First-principles data

crystal & space group & system & theory & result & experimental value \\
\hline
W2GdLiO8 & P2/c & - & HSE06 hybrid DFT & formation energy per atom -2.54 eV/atom & - \\
In4SbN3 & P-43m & - & PET-OMAD-S (machine-learned potential) & arithmetic mean of the Voigt and Reuss shear moduli 30.97 GPa; isotropic Young's modulus in the Voigt–Reuss–Hill (VRH) scheme 83.65 GPa; ω_max(Γ) of the simulation cell 448.5 cm^-1; E_mix (ref. InSb and InN, both F-43m) 294.2 meV/atom; Poisson's ratio (Hill) 0.351; Vickers hardness predicted by an empirical model 4.676 GPa & - \\
rock-salt TiC & Fm-3m & +1.6% biaxial strain in the (001) plane & r2SCAN meta-GGA & bulk resistivity at room temperature 13.4 μΩ·cm & unstrained TiC (Fm-3m): resistivity = 50 μΩ cm (293 K, density 4.5 g/cm3) \\
Ba3Zn2As2O2 & R-3m & - & r2SCAN meta-GGA & density 5.68 g/cc; energy relative to competing phases -10 meV/atom; cohesive energy (E_coh) 3.99 eV/atom & - \\
TlAuNa4 & Fmmm & - & r2SCAN meta-GGA & width of the spectral range with hyperbolic behavior 0.00 eV; C* value in CIELAB colour space 4; color coordinate L* 89; colour coordinate a* -2; colour coordinate b* 4; smallest principal value of ħω_p 3.01 eV & - \\
BeLiKF4 & P3 & - & r2SCAN meta-GGA & calculated minimum direct band gap 8.48 eV & - \\
KBa4Bi3O & I4/mcm & - & r2SCAN+rVV10 & net spin moment 0.00 Bohr magnetons per atom & - \\
Cs2OHBr & P21/m & - & r2SCAN+rVV10 & atomic volume 29.6 Å³/atom & - \\
Y2O4 & C2/m & - & HSE06 hybrid DFT & electronic contribution to the dielectric constant 3.54; lowest optical phonon frequency at Γ -105 cm^-1; maximum zone-center phonon frequency with LO-TO splitting 982 cm^-1 & - \\
Ir2CoFe & P2/m & - & r2SCAN meta-GGA & atomic volume 13.1 Å³/atom & - \\
CaCu5-type Co5Y & - & double counting: fixed, kelvin: 600 & PBEsol+DMFT at 600 K with a fixed double counting, paramagnetic & PM-state E_gap (DMFT) 0.0 eV; DFT+DMFT mass enhancement factor 2.2; DMFT Sommerfeld coefficient per mole of formula units 88.0 mJ/(mol K²); maximum persistent local moment μ_loc (one Cartesian component, paramagnetic DMFT) 0.8 μ_B; largest equal-time local moment along one axis in DMFT 1.58 μ_B & - \\
wurtzite ZnS & P63mc & - & Stillinger-Weber (force field) & energy relative to zinc blende 0.00 meV/atom & - \\
Mn2O3(OH) & Cc & - & r2SCAN+U & density 4.75 g/cc; energy relative to competing phases 27 meV/atom; Fermi-level density of states 0.13 per eV per atom & - \\
chalcopyrite ZnGeAs2 & - & - & HSE06 hybrid DFT & calculated minimum direct band gap 1.12 eV & band gap = 1.15 eV (chalcopyrite, at Γ) \\
CoCsCl3 & P63/mmc & - & DFT (PBE) & net spin moment 0.00 Bohr magnetons per atom & - \\
Cs3AuSn4 & Pmmn & - & r2SCAN+rVV10 & formation energy per atom -0.43 eV/atom & - \\